Simulation summary

Crystal	Symmetry	Case	Functional	Result
Au2B	P63/mmc, hexagonal	-	r2SCAN	lowest q = 0 optical phonon frequency ν_opt (minus sign if imaginary) 34.08 cm-1
cubic CeO2 (111) covered by trigonal SrMg2As2 (0001)	-	-	r²SCAN+rVV10 with HSE06 band edges	ΔEv (film relative to the substrate) 2.65 eV; ΔEc (film relative to the substrate) 1.03 eV
ordered Rb1.5K0.5AgP	Pm, monoclinic	-	r²SCAN+rVV10	atomic volume 29.7 Å³/atom
Ba2Cu2ThS5	C2/m, monoclinic	-	r2SCAN	elastic modulus c11 77.0 GPa; elastic modulus c12 37.8 GPa; elastic modulus c13 40.4 GPa; elastic modulus c22 114 GPa; elastic modulus c23 22.6 GPa; elastic modulus c33 89.7 GPa
Hf2FeRh	Fm-3m, cubic	-	r2SCAN	imaginary dielectric function ε2 (interband only) at 3 eV 11; imaginary dielectric function ε2 (interband only) at 5 eV 11
MgGaAlS4	I-4	electrons	HSE06 + spin-orbit coupling	peak τ-scaled power factor σS²/τ at 300 K 11 ×10¹⁰ W/(m K² s); peak τ-scaled power factor σS²/τ at 600 K 35 ×10¹⁰ W/(m K² s); peak τ-scaled power factor σS²/τ at 900 K 59 ×10¹⁰ W/(m K² s)
AuInO2	R-3m, rhombohedral	-	SevenNet-l3i5 (machine-learned potential)	VRH shear modulus G 31.04 GPa; Hill-averaged Young's modulus 85.71 GPa; highest zone-center phonon frequency of the computed cell 575.2 cm-1; Poisson's ratio (Voigt–Reuss–Hill average) 0.381; vL (polycrystal) 4.174 km s⁻¹; polycrystalline transverse sound velocity 1.832 km s⁻¹
Rb2Y2PaS6	C2/m, monoclinic	-	r²SCAN+rVV10	electron effective mass at 7° from the normal to the bc plane 1.5 m₀; electron effective mass along b 1.5 m₀; electron effective mass at 7° from the c axis 1.6 m₀
AgAs2O6	C2/c	-	r2SCAN	computed bandgap energy 0.50 eV
TlGaSiF6	P3m1, trigonal	-	r²SCAN shifted to the HSE06 gap	refractive index perpendicular to the c axis at 589 nm 1.70; index of refraction along c at a wavelength of 589 nm 1.68
CsTl2NbSe4	I-42m, tetragonal	on the lattice of RbTl2NbSe4	HSE06	computed smallest valence-to-conduction band gap at the same k-point 2.759 eV
chalcopyrite CuAlSe2	I-42d	temperature: 300	r2SCAN	r2SCAN-BTE phonon thermal conductivity at 300 K, maximised over all directions 6.13 W/mK; r2SCAN-BTE orientationally averaged lattice thermal conductivity at 300 K in the isotopically pure limit 5.79 W/mK; four-phonon scattering fraction for heat-carrying modes at 300 K from the Boltzmann transport equation with r2SCAN 14.3 %; phonon mean free path at which the normalized cumulative κL reaches 0.5 (BTE with r2SCAN, T = 300 K) 151.7 nm; lattice contribution to the thermal conductivity along a at 300 K (Boltzmann transport, r2SCAN functional) 5.55 W/mK; BTE-calculated b-direction phonon thermal conductivity κph at 300 K in r2SCAN 5.55 W/mK